Ni3PtSi4 (P21/m) by r²SCAN => shear modulus G 91.2 GPa, elastic modulus (E) 235 GPa, Poisson ratio 0.29, ρ_calc 7.89 g/cm^3, B 183 GPa, universal anisotropic index 0.74
Cs2IrOCl5 (Cmcm) by r²SCAN+rVV10 => shear modulus G 9.2 GPa, elastic modulus (E) 23.8 GPa, Poisson ratio 0.29, ρ_calc 4.39 g/cm^3, B 19.1 GPa, universal anisotropic index 0.43
ScHf2In3 (P4/mmm) by r²SCAN => shear modulus G 56.1 GPa, elastic modulus (E) 140 GPa, Poisson ratio 0.25, ρ_calc 9.57 g/cm^3, B 94.1 GPa, universal anisotropic index 0.36
Ho(TeO3)Cl (Pnma) by r²SCAN => shear modulus G 21.2 GPa, elastic modulus (E) 55.1 GPa, Poisson ratio 0.30, ρ_calc 5.40 g/cm^3, B 37.1 GPa, universal anisotropic index 5.6
Sc2GaAs (Cmcm) by r²SCAN => shear modulus G 53.2 GPa, elastic modulus (E) 132 GPa, Poisson ratio 0.24, ρ_calc 4.78 g/cm^3, B 84.1 GPa, universal anisotropic index 0.41
CaCu2Ge2 (I4/mmm) by r²SCAN => shear modulus G 45.6 GPa, elastic modulus (E) 117 GPa, Poisson ratio 0.28, ρ_calc 6.02 g/cm^3, B 87.8 GPa, universal anisotropic index 0.33
Ta3Ru4Al (P4/mmm) by r²SCAN => shear modulus G 110 GPa, elastic modulus (E) 287 GPa, Poisson ratio 0.31, ρ_calc 13.3 g/cm^3, B 252 GPa, universal anisotropic index 0.10
BiIn2Se4 (I4/m) by r²SCAN+rVV10 => shear modulus G 14.8 GPa, elastic modulus (E) 36.4 GPa, Poisson ratio 0.23, ρ_calc 6.03 g/cm^3, B 21.6 GPa, universal anisotropic index 1.3
La8PdAg2 (C2/m) by r²SCAN => shear modulus G 13.9 GPa, elastic modulus (E) 37.1 GPa, Poisson ratio 0.34, ρ_calc 6.92 g/cm^3, B 37.5 GPa, universal anisotropic index 0.77
WCo6Al5 (Cmmm) by r²SCAN => shear modulus G 114 GPa, elastic modulus (E) 285 GPa, Poisson ratio 0.25, ρ_calc 7.82 g/cm^3, B 190 GPa, universal anisotropic index 0.49
BaSn4 (Cmcm) by r²SCAN => shear modulus G 19.5 GPa, elastic modulus (E) 50.7 GPa, Poisson ratio 0.30, ρ_calc 6.63 g/cm^3, B 41.8 GPa, universal anisotropic index 0.49
LaY2Ni6 (P6/mmm) by r²SCAN => shear modulus G 35.6 GPa, elastic modulus (E) 95.9 GPa, Poisson ratio 0.35, ρ_calc 6.96 g/cm^3, B 101 GPa, universal anisotropic index 0.13